[r2SCAN with HSE06's shift] amorphous Hf89Al11 oxide (remark: a learned potential made the glass): computed Tauc gap = 5.467 eV, refractive index at 633 nm = 2.049
[r2SCAN with HSE06's shift] Ta₁₃.₇Hf₉.₈Sr₄.₉Zr₄.₂O₆₇.₃ glass (remark: a learned potential made the glass): computed Tauc gap = 4.936 eV, refractive index at 633 nm = 2.044
[r2SCAN with HSE06's shift] Ti₂₇.₇Si₅.₇O₆₆.₇ glass (remark: a learned potential made the glass): computed Tauc gap = 4.103 eV, refractive index at 633 nm = 2.222
[r2SCAN with HSE06's shift] Al₂₁.₈Si₉.₆Zr₅.₅O₆₃ glass (remark: a learned potential made the glass): computed Tauc gap = 5.515 eV, refractive index at 633 nm = 1.724
[r2SCAN with HSE06's shift] Si₂₂.₂P₅.₁Ca₃.₄Y₃.₄O₆₅.₈ glass (remark: a learned potential made the glass): computed Tauc gap = 6.939 eV, refractive index at 633 nm = 1.542
[r2SCAN with HSE06's shift] La₂₄.₄Hf₈Sr₇.₆O₆₀.₁ glass (remark: a learned potential made the glass): computed Tauc gap = 4.994 eV, refractive index at 633 nm = 2.028
[r2SCAN with HSE06's shift] amorphous Sb23As19Se58 (remark: a learned potential made the glass; this method failed a lab check: Tauc gap, between like materials): computed Tauc gap = 1.435 eV
[r2SCAN with HSE06's shift] amorphous Si39La31Zr30 oxide (remark: a learned potential made the glass): computed Tauc gap = 5.579 eV, refractive index at 633 nm = 1.887
[r2SCAN with HSE06's shift] amorphous Hf66Al16Zr12Lu6 oxide (remark: a learned potential made the glass): computed Tauc gap = 5.492 eV, refractive index at 633 nm = 2.052
[r2SCAN with HSE06's shift] Hf–La–O–N glass (26.4 at.% Hf, 12.4 at.% La, 40.3 at.% O and 20.8 at.% N) (remark: a learned potential made the glass): computed Tauc gap = 3.65 eV, refractive index at 633 nm = 2.307
[r2SCAN with HSE06's shift] Si–Al–O–N glass (27.7 at.% Si, 14.3 at.% Al, 20.3 at.% O and 37.7 at.% N) (remark: a learned potential made the glass): computed Tauc gap = 4.869 eV, refractive index at 633 nm = 1.898
[r2SCAN with HSE06's shift] amorphous Si64Ca28B8 oxide (remark: a learned potential made the glass): computed Tauc gap = 6.620 eV, refractive index at 633 nm = 1.566
[r2SCAN with HSE06's shift] amorphous Si94Zr6 oxynitride with 28% N (remark: a learned potential made the glass): computed Tauc gap = 4.818 eV, refractive index at 633 nm = 1.669